When KSrAs in P4/nmm is calculated with r²SCAN, the ΔE (half-Heusler) is 31 meV/atom.